Simulation summary

DFT (PBEsol) run on BaCaZn2Sn2 (P-3m1) (remark: doubtful: it relaxed to a cell whose proportions differ from the given one's by over 8%) finished: cell volume V = 157.8 Å³, number of atoms in the cell = 6
MACE-MPA-0 (machine-learned potential) run on ScTiNO2 (I2_12_12_1) finished: cell volume = 220.9 Å³, number of atoms in the cell = 20
r2SCAN meta-GGA run on TiFe3 (Fm-3m) finished: unit cell volume = 198.9 Å³, number of formula units Z = 4
HSE06 hybrid DFT run on SnSi2 (P2/m) finished: unit cell volume = 294.4 Å³, number of formula units Z = 4
r2SCAN meta-GGA run on Cs2Al[B(OH)4](OH)4 (P4/n) finished: conventional cell volume (40 atoms) = 474.8 Å³, volume per atom = 11.87 Å³
DFT (PBE) run on Cr (Im-3m) finished: volume of the conventional unit cell = 23.11 Å³, number of atoms in the cell = 2
PET-MAD-S 1.6 (machine-learned potential) run on Cu2GaBSe4 (Ama2) finished: volume of the conventional unit cell = 621.5 Å³, number of atoms in the cell = 32
optB88-vdW run on WMoTe4 (C2/m) finished: volume of the conventional unit cell = 652.4 Å³, number of formula units Z = 4, volume per atom = 27.18 Å³